Computed values

Task: estimate the SevenNet-l3i5 (machine-learned potential) result for AgAu6Nb (C2/m).
Answer: unit cell volume 287.4 Å³, number of atoms in the cell 16 and volume per atom 17.96 Å³

Q: What does HSE06+D3 give for Bi2Se3 (Pnma)?
A: The unit cell volume is 531.0 Å³ and the number of atoms in the cell is 20.

Task: estimate the r2SCAN result for TiFeBiSrO6 (R3).
Answer: unit cell volume (hexagonal axes, Z = 3) 371.1 Å³ and volume per atom 12.37 Å³

Task: estimate the HSE06 result for AlCu2Li3Si2S8 (Pma2).
Answer: unit cell volume 604.8 Å³ and number of atoms in the cell 32

Task: estimate the PET-OMATPES (a learned potential that was trained on r2SCAN), at its own relaxed structure and not DFT's result for AlB2-type MnB2.
Answer: unit cell volume 24.15 Å³, number of atoms in the cell 3 and volume per atom 8.050 Å³

Task: estimate the r2SCAN result for Ir2Sc6B (Fm-3m).
Answer: unit cell volume 676.4 Å³ and number of atoms in the cell 36

Task: estimate the r2SCAN+U result for CuAgO2 (C2).
Answer: unit cell volume 200.2 Å³, number of atoms in the cell 16 and volume per atom 12.51 Å³

Q: What does r2SCAN+rVV10 give for PdY2BaO5 (P4/mbm)?
A: The unit cell volume is 247.0 Å³ and the number of formula units Z is 2.

Q: What does r2SCAN+rVV10 give for ZrAg2F7 (P2_1/c)?
A: The unit cell volume (Z = 4) is 504.4 Å³ and the volume per atom is 12.61 Å³.

Q: What does LDA give for ZrPtS2Se2 (C2/m)?
A: The unit cell volume (12 atoms) is 250.5 Å³.

Q: What does r2SCAN give for SnGe (R-3m)?
A: The unit cell volume (hexagonal axes) is 350.1 Å³, the number of atoms in the cell is 12 and the volume per atom is 29.17 Å³.

Task: estimate the r2SCAN+rVV10 result for CoMo2As3 (P6_3/mmc).
Answer: unit cell volume (Z = 2) 181.8 Å³

Task: estimate the r2SCAN+rVV10 result for Sc2K2Sb2S (I4/mmm).
Answer: unit cell volume (Z = 2) 420.3 Å³ and volume per atom 30.02 Å³

Task: estimate the r2SCAN+U result for Ti2TaO6 (C2/m).
Answer: unit cell volume (Z = 2) 192.6 Å³ and volume per atom 10.70 Å³

Task: estimate the PBEsol result for HfZr5Au2N2 (I4/mmm).
Answer: unit cell volume 341.3 Å³ and number of atoms in the cell 20

Q: What does PBEsol give for BiNbSnNaO6 (F-43m)?
A: The unit cell volume is 569.6 Å³ and the number of atoms in the cell is 40.

Q: What does PBE give for Cs3Tl2Cl5 (P4/mmm)?
A: The unit cell volume (10 atoms) is 339.8 Å³.

Task: estimate the r2SCAN result for Ca2Sc2CAs2 (I4/mmm).
Answer: unit cell volume (14 atoms) 293.4 Å³ and volume per atom 20.96 Å³

Q: What does GFN1-xTB (tight binding) give for SnSi7 (R3)?
A: The unit cell volume (hexagonal axes) is 492.6 Å³, the number of formula units Z is 3 and the volume per atom is 20.53 Å³.

Q: What does r2SCAN+D3(BJ) give for C5H6N2O5 (P-1) (remark: doubtful: the cell isn't fully relaxed)?
A: The unit cell volume (Z = 2) is 322.7 Å³.

Q: What does r2SCAN give for ScGe6Te2 (R-3m)?
A: The unit cell volume (hexagonal axes) is 1404 Å³, the number of atoms in the cell is 54 and the volume per atom is 26.00 Å³.

Q: What does r2SCAN+rVV10 give for Sn5CdBr12 (C2/m)?
A: The unit cell volume is 1186 Å³ and the number of formula units Z is 2.

Q: What does r2SCAN+rVV10 give for CoZnSe2 (R3m)?
A: The unit cell volume (hexagonal axes) is 260.6 Å³ and the number of formula units Z is 3.

Q: What does PBEsol give for FeSi (F-43m)?
A: The unit cell volume (Z = 4) is 132.8 Å³ and the volume per atom is 16.60 Å³.